Crystal & Space group & Case & Theory & Remark & Result \\
\hline
triclinic BaLaMnNbO$_6$ & No. 1 & - & r2SCAN+U and HSE06 & - & static relative permittivity 32.1 \\
half-Heusler lithium zinc antimonide & - & - & r2SCAN & - & frequency of the highest phonon mode 330 1/cm; frequency of the uppermost LO branch as q → 0 314 1/cm; DOS-weighted average phonon frequency ω$_{av}$ 174 1/cm; Debye temperature from the mean phonon frequency 333 K; maximum phonon gap 122 1/cm; zero-point vibrational energy (ZPVE) 32.3 meV/atom \\
orthorhombic PtCo$_4$Ni$_3$ & No. 25 & - & HSE06 & - & volume 12.2 A^3/atom \\
monoclinic bismuth orthoborate & No. 14 & start: r²SCAN & G0W0 from r2SCAN & - & smallest vertical quasi-particle gap at the G₀W₀ level with an r²SCAN reference 5.17 eV; difference between the direct and fundamental band gaps (G0W0 from r2SCAN) 0.12 eV \\
orthorhombic Cs$_2$RbInSb$_2$ & No. 72 & - & r2SCAN+rVV10 & - & E$_{hull}$ 0.0 meV/atom; cohesive energy 2.38 eV per atom; mass density 4.47 g cm⁻³; formation energy with SOC -0.614 eV per atom \\
a-In$_2$O$_3$-Ga$_2$O$_3$-MgO-ZnO (16.5 mol% Ga$_2$O$_3$, 13.9 mol% MgO and 12.2 mol% ZnO, balance In$_2$O$_3$) & - & - & r2SCAN with HSE06's shift & a learned potential made the glass & refractive index at 633 nm 2.068 \\
hexagonal WCu$_2$ & No. 191 & on the lattice of TiCu2 & LDA & - & lowest optical phonon frequency at Γ (imaginary shown as negative) 72.28 1/cm \\
monoclinic K$_5$Y$_2$Si$_4$O$_{13}$F & No. 11 & vacancy on the potassium sublattice, site 2e at 0.3 0.25 0.49 & r2SCAN with HSE06 band edges & further charges may be stable & no. of unpaired e⁻ (charge 0) 1; no. of unpaired e⁻ (charge -1) 0.00 \\
orthorhombic CrIrTe & No. 38 & - & r2SCAN+rVV10 & - & volume 20.6 A^3/atom \\
tetragonal NbPd$_{14}$Zn & No. 123 & - & r2SCAN & - & niobium electric field gradient (V$_{zz}$) -2.14 ×10²¹ V/m²; asymmetry parameter η of the Nb EFG tensor 0.00; Nb quadrupolar coupling constant C$_Q$ (absolute value) 16.6 MHz; highest ν$_{NQR}$(Nb) 2.76 MHz; zinc electric field gradient (V$_{zz}$) -0.30 ×10²¹ V/m²; asymmetry parameter η of the Zn EFG tensor 0.00 \\
CaB6 & Pm-3m & - & r2SCAN + spin-orbit coupling & The undoped crystal's own electrons and holes change the coefficient by 10 μV/K or more up to 10²⁰ per cm³ at 300 K, up to 10²⁰ at 600 K and up to 10²⁰ at 900 K, and the second set's often at heavier doping and lower temperature too. Those values hang on the overlap, and on giving electrons and holes the same relaxation time. r2SCAN can close a real gap. HSE06 gives these bands a gap of 0.37 eV & Seebeck coefficient S (undoped, DOS scattering, 300 K) -30 uV/K; Seebeck coefficient S (undoped, DOS scattering, 600 K) -37 uV/K; Seebeck coefficient S (undoped, DOS scattering, 900 K) -46 uV/K \\
monoclinic RbTlMn$_2$Br$_6$ & No. 15 & - & r2SCAN+U+rVV10 & - & Mn–Br nearest-neighbor distance 2.47 Å; Tl–Br nearest-neighbor distance 3.19 Å; Rb–Br nearest-neighbor distance 3.46 Å \\
tetragonal Ru$_4$ZnSi$_3$ & No. 123 & (001) facet & r2SCAN & - & work function 4.44 eV \\
tetragonal Y$_5$AuZn$_4$ & No. 123 & - & r2SCAN & - & Y 4d projected DOS at the Fermi level (states/eV per Y atom) 1.22; Au 5d projected DOS at the Fermi level (states/eV per Au atom) 0.064; Zn 3d projected DOS at the Fermi level (states/eV per Zn atom) 0.022 \\
Sr3ScIrO6 & R-3c & - & r2SCAN & - & E$_{hull}$ 0.0 meV/atom; cohesive energy 5.84 eV per atom; mass density 6.58 g cm⁻³; formation energy with SOC -2.789 eV per atom \\
orthorhombic Cu$_2$SnO$_3$ & No. 44 & - & r2SCAN & - & Cu–O nearest-neighbor distance 1.96 Å; Sn–O nearest-neighbor distance 1.99 Å \\
orthorhombic Ba$_3$Nb$_2$O$_7$ & No. 65 & - & r2SCAN+rVV10 & - & Ba 5d projected DOS at the Fermi level (states/eV per Ba atom) 0.077; Nb 4d projected DOS at the Fermi level (states/eV per Nb atom) 1.09; O 2p projected DOS at the Fermi level (states/eV per O atom) 0.055 \\
BaSrCu2Se2F2 & P4mm & O on F's site & HSE06 & - & trap level E$_t$ − E$_v$ (−/0) 0.10 eV; trap depth E$_c$ − E$_t$ (−/0) 2.43 eV \\
a-TiO$_2$-HfO$_2$-Y$_2$O$_3$ (36.4 mol% HfO$_2$ and 13.6 mol% Y$_2$O$_3$, balance TiO$_2$) & - & - & r2SCAN+rVV10 & a learned potential made the glass & specific heat capacity in the harmonic approximation at 100 K 0.163 J/(g K); specific heat capacity in the harmonic approximation at 150 K 0.253 J/(g K); specific heat capacity in the harmonic approximation at 200 K 0.323 J/(g K); specific heat capacity in the harmonic approximation at 250 K 0.376 J/(g K); specific heat capacity in the harmonic approximation at 300 K 0.415 J/(g K); specific heat capacity in the harmonic approximation at 400 K 0.464 J/(g K) \\
orthorhombic phosphoric anhydride & No. 43 & hole transport & r2SCAN + spin-orbit coupling & The holes are so heavy that they may hop rather than move in bands, which the calculation assumes & S at carrier concentration 1e+18 cm⁻³ and T = 600 K 864 uV/K; S at carrier concentration 1e+19 cm⁻³ and T = 600 K 665 uV/K; S at carrier concentration 1e+20 cm⁻³ and T = 600 K 467 uV/K; S at carrier concentration 1e+21 cm⁻³ and T = 600 K 272 uV/K \\
cubic SiGe(110) with a cubic GaSb(110) overlayer & - & - & r2SCAN+rVV10 & - & ideal work of separation (W$_{sep}$) 1.47 J m⁻²; shortest interfacial contact distance 2.37 Å; interfacial dipole -0.501 eV \\
tetragonal Ba$_4$PdP$_2$ & No. 122 & - & r2SCAN+rVV10 shifted to the HSE06 gap & - & theoretical energy difference ΔE (absorption onset minus band gap) 0.01 eV; absorption threshold for vertical transitions at α = 10 μm⁻¹ 1.33 eV; direct contribution to the absorption coefficient at 589 nm 27 per μm; ideal solar cell efficiency for a 0.5 μm thick absorber with direct absorption only 31.0 % \\
hexagonal Ti$_2$TlC & No. 194 & - & HSE06 + spin-orbit coupling & - & Seebeck coefficient S (undoped, DOS scattering, 300 K) 4 uV/K; Seebeck coefficient S (undoped, DOS scattering, 600 K) 6 uV/K \\
Pbcn Rh2O3(100) on Pnma Cs2S(100) & - & - & r2SCAN+rVV10 with HSE06 band edges & - & hole barrier from Rh$_2$O$_3$ into Cs$_2$S -0.19 eV; electron barrier from Cs$_2$S into Rh$_2$O$_3$ -0.85 eV \\
FeO3 & C2/m & - & r2SCAN+U+rVV10 & - & E$_{hull}$ 288 meV/atom; mass density 3.20 g cm⁻³ \\
monoclinic AlTaS$_4$ & No. 10 & hole transport & r2SCAN + spin-orbit coupling & The undoped crystal's own electrons and holes change the coefficient by 10 μV/K or more up to 10¹⁸ per cm³ at 300 K, up to 10²⁰ at 600 K and up to 10²⁰ at 900 K, and the second set's often at heavier doping and lower temperature too. Those values, of which some even have their sign reversed, hang on the gap, and on giving electrons and holes the same relaxation time. r2SCAN usually makes a gap too narrow. HSE06 gives these bands a gap of 0.55 eV & maximum PF/τ at 300 K 12 ×10¹⁰ W/(m K² s); maximum PF/τ at 600 K 40 ×10¹⁰ W/(m K² s); maximum PF/τ at 900 K 68 ×10¹⁰ W/(m K² s) \\
tetragonal BaHgI$_4$ & No. 141 & - & r2SCAN+rVV10 & - & E$_{hull}$ 83 meV/atom; cohesive energy 2.59 eV per atom; mass density 4.75 g cm⁻³; formation energy with SOC -1.121 eV per atom \\
hexagonal Na$_3$Sr$_3$P$_2$Sb & No. 189 & - & evGW0@r2SCAN & - & theoretical lowest direct bandgap 2.025 eV \\
monoclinic Rb$_2$CeBr$_4$F$_2$ & No. 12 & - & r2SCAN+rVV10 & - & electron DOS effective mass 42 m₀; CB effective density of states at 300 K 6.8e+21 cm⁻³; energy offset of the second conduction band from the first 0.12 eV; m$_h$* 1.9 m₀; m$_{dh}$* 3.5 m₀; valence band effective density of states N$_v$ at 300 K 1.6e+20 cm⁻³ \\
Nb2MoS5Se & Cm & - & r2SCAN+D3(BJ) & - & ΔE$_f$ -1.17 eV per atom \\
monoclinic bismuth diselenide & No. 12 & - & HSE06 + spin-orbit coupling & - & Seebeck coefficient S (undoped, DOS scattering, 600 K) -713 uV/K; Seebeck coefficient S (undoped, DOS scattering, 900 K) -474 uV/K \\
monoclinic Sr$_6$TeSe$_2$S$_3$ & No. 12 & hole transport & r2SCAN + spin-orbit coupling & - & S at carrier concentration 1e+18 cm⁻³ and T = 600 K 566 uV/K; S at carrier concentration 1e+19 cm⁻³ and T = 600 K 369 uV/K; S at carrier concentration 1e+20 cm⁻³ and T = 600 K 185 uV/K; S at carrier concentration 1e+21 cm⁻³ and T = 600 K 50 uV/K \\